Simulation summary

We ran PET-OMAD-S (machine-learned potential) on HfO2 in #12 and found that its cell volume is 342.9 Å³ and its number of atoms in the cell is 24.
We ran r2SCAN+rVV10 on BeBrF in #189 and found that its cell volume (Z = 3) is 170.7 Å³.
When W2VNbS7Se in #6 is calculated with optB88-vdW, the cell volume is 226.9 Å³ and the number of formula units Z is 1.
When Al5P2As3 in R3m is calculated with PBEsol, the cell volume (hexagonal axes, 30 atoms) is 656.4 Å³.
We ran SevenNet-0 (machine-learned potential) on MnNbAs in #189 (remark: not the ground state) and found that its cell volume (9 atoms) is 130.9 Å³.
When InAl2BN4 in P3m1 is calculated with PET-OMat-S (machine-learned potential), the cell volume is 85.92 Å³, the number of atoms in the cell is 8 and the volume per atom is 10.74 Å³.
We ran PET-MAD-S 1.6+D3(BJ) (machine-learned potential) on ZnCdTe2 in #6 and found that its cell volume is 497.6 Å³, its number of atoms in the cell is 16 and its volume per atom is 31.10 Å³.
When AuCu2Ge in #194 is calculated with r2SCAN, the cell volume (8 atoms) is 120.7 Å³.